Computed values

The (001) surface plane of C₁₄H₆K₂O₁₈Tb₂ (P-1) (terminated by K over O, from the bulk band edges) was studied in HSE06 (remark: 4f levels left out), where its surface electron affinity equals 3.0 eV.
The (10-1) surface plane of X1-La₂SiO₅ (terminated by O over 2 O and La, from the bulk band edges) was studied in r²SCAN, where its surface electron affinity equals 1.3 eV.
The (011) surface plane of Na₂S₂O₆·2H₂O (Pnma) (terminated by O over O and Na, from the bulk band edges) was studied in r²SCAN, where its surface electron affinity equals 1.4 eV.
Within r²SCAN, the (110) surface plane of Ca₄AsNSe (I4mm) (terminated by half a layer of Ca over Ca₂AsNSe, from the bulk band edges) is found to have a surface electron affinity of 0.9 eV.
The (0001) surface of LiScS2 (R-3m) (ending in half a plane of Li over S, from the bulk band edges) was studied in r²SCAN, where its surface electron affinity equals 2.5 eV.
Within LDA, the (010) surface plane of NaC (Immm) (13.5 Å thin film) is found to have a surface electron affinity of 2.2 eV.
Within HSE06, the (10-10) surface plane of K₆MnS₄ (P6₃mc) (terminated by K over 2 K, from the bulk band edges) is found to have a surface electron affinity of 0.2 eV.
The (100) surface plane of Rb₂HOCl (P2₁/m) (12.5 Å thin film) was studied in HSE06, where its surface electron affinity equals 0.7 eV.
The (010) surface of GaAlO3 (Pna21) (ending in half a plane of O over half a plane of O, Al, Ga2AlO3, O, O, Ga2AlO3, Al and 2 O, from the bulk band edges) was studied in HSE06, where its surface electron affinity equals 3.6 eV.
A sheet of AgSCO₃F₃ (R-3) (1L) was studied in r2SCAN+D4, where its surface electron affinity equals 3.7 eV.
Within r²SCAN, the (001) surface plane of bowieite (Rh₂S₃) (terminated by half a layer of S over S and Rh, from the bulk band edges) is found to have a surface electron affinity of 5.4 eV.
Within HSE06, the (10-2) surface plane of C₄H₁₄F₂N₂O₁₀P₂U₂ (P-1) (terminated by OF over 2 H, from the bulk band edges) is found to have a surface electron affinity of 3.5 eV.
The (101) surface plane of K₂H₇P₃O₉ (P-1) (terminated by H (out of HO) over O, H, HO, P, O (out of HO) and P, from the bulk band edges) was studied in HSE06, where its surface electron affinity equals -0.3 eV.
The (110) surface of BiRhS (P213) (ending in S over Rh, from the bulk band edges) was studied in r²SCAN, where its surface electron affinity equals 4.4 eV.
The (001) surface plane of Pb₅Sn₂Se₇ (C2/m) (9.5 Å thin film) was studied in HSE06, where its surface electron affinity equals 3.9 eV.
The (100) surface plane of Ba₅P₄ (Pnma) (terminated by 2 Ba over 2 Ba and P, from the bulk band edges) was studied in HSE06, where its surface electron affinity equals 0.8 eV.